Calculated properties

According to r2SCAN+rVV10, CoAl2Se4 (R-3m) has a mean Bader basin volume (Co) of 11.6 Å³, a mean Bader basin volume (Al) of 6.5 Å³ and a mean Bader basin volume (Se) of 33.8 Å³.
At the DFT-r2SCAN level, Mg<sub>2</sub>Pd<sub>5</sub>Pt (No. 55) shows a states at Fermi level with spin-orbit coupling of 0.87 per eV per atom.
At the DFT-r2SCAN level, Mg2NiRh (P4/mmm) shows a mean Bader charge (Mg) of 1.57 e, a mean Bader charge (Ni) of -1.37 e and a mean Bader charge (Rh) of -1.77 e.
At the DFT-r2SCAN level, Mo2Rh2Pt5 (C2/m) shows an elastic constant (C44) of 171 GPa, an elastic constant (C55) of 122 GPa, an elastic constant (C66) of 158 GPa, an elastic constant (C15) of 32.1 GPa, an elastic constant (C25) of 6.2 GPa and an elastic constant (C35) of -43.0 GPa.
According to DFT-HSE06, a C<sub>O</sub> center in glassy Al<sub>2</sub>SiO<sub>5</sub> (remark: this method missed its lab check; a learned potential made the glass; HSE06 spreads holes too much in silica) has a standard deviation over sites of the vertical level above valence band (charge -2 to -1) of 0.59 eV.
At the PET-MAD-S 1.6 (machine-learned potential) level, LiIn<sub>2</sub>Se<sub>3</sub>I (No. 1) shows a volume of 30 Å³/atom.
According to DFT-r2SCAN, KGaOS (Pmc21) has a hole mass (along c) of 0.93 m_e, a hole mass (along a) of 1.8 m_e and a hole mass (along b) of 3.0 m_e.
At the DFT-r2SCAN level, ordered Na<sub>0.5</sub>Li<sub>0.5</sub>PO<sub>3</sub> (No. 15) shows a quadrupole coupling size (Li) of 0.188 MHz, a highest NQR line (Li) of 0.095 MHz, a field gradient Vzz (P) of -8.21 ×10²¹ V/m² and a field gradient's asymmetry (P) of 0.39.
At the optPBE-vdW level, ordered Ta<sub>0.5</sub>Nb<sub>0.5</sub>CuSi<sub>2</sub> (No. 99) shows a volume of 14 Å³/atom.
According to DFT-r2SCAN, PbTiO<sub>3</sub> (No. 74) has a calculated band gap of 1.9 eV.
At the DFT-PBEsol level, argyrodite Li<sub>6</sub>PO<sub>5</sub>Cl shows a median energy of the optical transitions of 10.51 eV.
According to DFT-r2SCAN, Sc<sub>2</sub>MgIr<sub>4</sub>In (No. 123) has a superconducting temperature at other mu star (0.10) of 0.00 K and a superconducting temperature at other mu star (0.16) of 0.00 K.
At the DFT-r2SCAN level, CuMgVO4 (Cmcm) (remark: without LO-TO splitting) shows a highest zone-center phonon frequency of 853 cm-1.
According to optPBE-vdW, Be2Si2N3Sb (C2) (remark: doubtful) has a mean electron effective mass of 0.73 m_e.
At the DFT-r2SCAN level, MnIrGe<sub>2</sub> (No. 12) shows a volume of 16 Å³/atom.
According to HSE06 + SOC, holes in AgZn<sub>2</sub>GaSe<sub>4</sub> (No. 121) has a Seebeck coefficient at 300 K (doping 1e+18 per cm³) of 501 μV/K, a Seebeck coefficient at 300 K (doping 1e+19 per cm³) of 309 μV/K, a Seebeck coefficient at 300 K (doping 1e+20 per cm³) of 144 μV/K and a Seebeck coefficient at 300 K (doping 1e+21 per cm³) of 54 μV/K.
At the r2SCAN+rVV10 level, glassy Sn-Ga-Zn-O (cation ratio Sn:Ga:Zn = 67:19:14) (remark: a learned potential made the glass) shows a density of 6.36 g/cm³.
At the DFT-r2SCAN level, Co<sub>2</sub>NiPdAl<sub>4</sub> (No. 166) shows a wavelength (dip in reflectance) of 650 nm and a reflectance (dip in reflectance) of 38 %.
At the SG4 level, Ti<sub>3</sub>SnC (No. 221) shows a lowest optical phonon at the zone centre (negative if imaginary) of 171.1 cm⁻¹.
At the HSE06, of the electrons alone, at long wavelengths level, Sr3Ga2O6 (I4/mmm) shows a birefringence of 0.060 and a refractive index of 1.887.
According to r2SCAN+rVV10 with HSE06 band edges, an In<sub>Cd</sub> center in ordered CdTe<sub>0.25</sub>Se<sub>0.75</sub> (No. 160) (3a (0, 0, 0)) has a transition level above valence band (+1/0) of 0.90 eV and a transition level below conduction band (+1/0) of 0.02 eV.
According to r2SCAN+rVV10, CsBiCdCl<sub>6</sub> (No. 149) has a hole mass (in the ab plane) of 29 m_e and a hole mass (along c) of 35 m_e.
At the r2SCAN+rVV10 level, PtO<sub>2</sub> (No. 186) shows a layer electron affinity of 5.16 eV, a layer thickness between outermost nuclei of 1.89 Å, a layer strain when freed of -0.4 %, a layer spacing in the crystal of 4.12 Å and a shortest contact between layers of 2.89 Å.
According to DFT-r2SCAN, a Nb<sub>3</sub>P(3 2 1) slab (No. 223) has a surface energy of 2.0 J/m2.
According to DFT-r2SCAN, Nb2PtGa3 (P63/mmc) has a states at Fermi level with spin-orbit coupling of 0.25 per eV per atom.
At the r2SCAN+U level, Tl<sub>2</sub>HgUI<sub>6</sub> (No. 1) shows a magnetisation of 0.047 T.
At the PET-OMat-S (machine-learned potential) level, Sr4Ni3P (Pmm2) (on the lattice of Sr4Pt3P) shows a shear modulus (Hill average) of 14.68 GPa, a Young's modulus (Hill average) of 36.55 GPa, a Poisson's ratio (Hill average) of 0.245, a longitudinal speed of sound in a polycrystal of 3.204 km/s, a transverse speed of sound in a polycrystal of 1.862 km/s and an elastic Debye temperature of 204.2 K.
At the DFT-HSE06 level, LaMnO3 (Pm-3m) shows a calculated gap of one spin of 4.64 eV.
At the DFT-r2SCAN level, Al<sub>4</sub>SnO<sub>7</sub> (No. 31) shows a vibrational free energy (50 K) of 84 meV/atom, a vibrational free energy (100 K) of 83 meV/atom, a vibrational free energy (200 K) of 75 meV/atom, a vibrational free energy (298 K) of 61 meV/atom, a vibrational free energy (600 K) of -13 meV/atom and a vibrational free energy (1000 K) of -164 meV/atom.
At the r2SCAN+U shifted to the HSE06 gap level, Fr2KMn2F7 (I4/mmm) shows an onset of direct absorption at 1 per μm of 6.31 eV, a calculated onset above band gap of 1.62 eV, an onset of direct absorption at 10 per μm of 7.50 eV, a direct absorption at 589 nm of 0.00 per μm and an efficiency of an ideal solar cell 0.5 μm thick by direct absorption of 0.0 %.
According to r2SCAN+rVV10, PbY<sub>2</sub>Br<sub>2</sub> (No. 166) has an energy above hull of 22 meV/atom, a cohesive energy of 4.43 eV/atom, a density of 5.77 g/cm³ and a formation energy with spin-orbit coupling of -1.493 eV/atom.
According to r2SCAN+rVV10, glassy gallium-germanium-antimony-tellurium (6 at.% Ga, 13 at.% Ge, 28 at.% Sb and 53 at.% Te) (remark: a learned potential made the glass) has a harmonic heat capacity (500 K) of 0.214 J/(g K) and a harmonic heat capacity (600 K) of 0.215 J/(g K).